First-principles data

## Zn$_{0.625}$Mg$_{0.375}$O/Zn$_{0.9375}$Cd$_{0.0625}$O interface grown on ZnO(0001)
HSE06 + SOC results
remark: this method failed a lab check: barrier for holes
valence band lineup (Zn0.625Mg0.375O measured from Zn0.9375Cd0.0625O): -0.386 eV